First-principles data

r2SCAN gives Hg₂Sn₂SeTe₃ (C2/m) a unit cell volume (16 atoms) of 466.2 Å³.
PET-OMat-S (machine-learned potential) predicts that Ba3SrHf2S8 (C2) has a unit cell volume (28 atoms) of 870.0 Å³.
OFR2 gives θ-copper dialuminide (I4/mcm) a unit cell volume of 172.1 Å³ and a number of atoms in the cell of 12.
PBEsol gives hcp aluminium a unit cell volume (2 atoms) of 32.57 Å³.
LDA predicts that B2 cobalt monoaluminide has a unit cell volume (Z = 1) of 21.92 Å³.
PBEsol predicts that MgCd₂HgS₄ (Amm2) has a unit cell volume of 388.9 Å³ and a number of formula units Z of 2.
LDA gives InBN2 (P-6m2) a unit cell volume (4 atoms) of 54.61 Å³ and a volume per atom of 13.65 Å³.
PET-OMat-S (machine-learned potential) predicts that Cs3RbN6I2 (P4) has a unit cell volume of 368.7 Å³ and a number of formula units Z of 1.
HSE06 gives Rb₂AgPdCl₅ (I4mm) a unit cell volume of 561.6 Å³, a number of formula units Z of 2 and a volume per atom of 31.20 Å³.
LDA gives CsLiZnTe2 (I-4m2) a unit cell volume of 282.3 Å³ and a number of formula units Z of 2.
WC predicts that LaRu₂P₂ (I4/mmm) has a unit cell volume (Z = 2) of 172.5 Å³.
SG4 predicts that LiYTe₂ (P3̄m1) has a unit cell volume (Z = 1) of 107.9 Å³.
r2SCAN+rVV10 gives BaI₃Br (P2₁) a unit cell volume of 425.7 Å³ and a number of atoms in the cell of 10.
rVV10 gives VTe₄ (P4/nbm) a unit cell volume (10 atoms) of 291.4 Å³.
r2SCAN+rVV10 predicts that SrCrSiS₄ (I4̄) has a unit cell volume of 314.0 Å³ and a number of formula units Z of 2.
PET-MAD-S 1.6 (machine-learned potential) gives famatinite-type InGa₃N₄ a unit cell volume (16 atoms) of 197.2 Å³.